Compound; Theory; Interface energy [J/m²]
Cd₂SeTe(001) contacted by Ta; r2SCAN meta-GGA; 0.33
AlGaSb₂(110) contacted by Rh; r2SCAN meta-GGA; -0.90
Si(110) contacted by α-FeSi₂, with interfacial Ga; r2SCAN meta-GGA; 1.26
Al on c-BN(001); r2SCAN meta-GGA; 1.77
AlGaAs₂(001) contacted by InBi; r2SCAN meta-GGA; 0.42
ZnO(0001̄) contacted by La₅Si₃; r2SCAN meta-GGA; -4.00
VP on GaN(0001); r2SCAN meta-GGA; 1.55
Ga₂AsSb(001) contacted by MoNi₄; r2SCAN meta-GGA; 0.50
AlGaN₂(101̄0) contacted by YPb₃; r2SCAN meta-GGA; 0.43
PdGe on 6H-SiC(000-1); r2SCAN meta-GGA; 1.65
AlN(0001̄) contacted by CoGa₃; r2SCAN meta-GGA; 1.77
Ge(001) contacted by ErGa₃; r2SCAN meta-GGA; 0.31
AlGaN₂(0001̄) contacted by Hf₂Ga₃; r2SCAN meta-GGA; 0.27
Si(001) contacted by ZrSi, with interfacial S; r2SCAN meta-GGA; 1.27
LaTe on Ga2AsP(001); r2SCAN meta-GGA; 0.15
BAs(110) contacted by V; r2SCAN meta-GGA; 0.739